Simulation summary

compound, symmetry, case, theory, remark, result
ZnInGeAs3, "Cm, #8", substitutional Sn impurity at the In site (Sn_In), hybrid DFT (HSE06), -, transition level above valence band (+1/0) 0.30 eV; transition level below conduction band (+1/0) 0.00 eV
BaCdP4O12, "P21/c, #14", -, DFT (r2SCAN), -, electron effective mass 0.57 m_e
N-terminated diamond(110)/Mo3Ga interface, -, -, r2SCAN with HSE06 band edges, this method failed its lab check, electron barrier 2.52 eV; hole barrier 2.78 eV
K3Ce2DySe6, C2/m, -, r2SCAN+rVV10, 4f levels left out, energy above hull 4 meV/atom; density 4.74 g/cm³; net moment without the 4f moments of Dy 0.00 μB per formula unit